Computed values

tetragonal Sc$_2$ZrNbO in P4/mmm; r2SCAN; maximum ρλ over the transport axes 16.9 ×10⁻¹⁶ Ω m²
tetragonal Ta$_3$Co$_5$B$_2$ in P4/mbm; r2SCAN; electronic density of states at the Fermi level N(E$_F$) 0.26 per eV per atom
monoclinic Tl$_4$NpS$_4$ in C2/m; HSE06; calculated band gap 1.60 eV
monoclinic Ag$_5$Si$_2$S$_7$ in Cc; r2SCAN; electronic density of states at the Fermi level N(E$_F$) 0.71 per eV per atom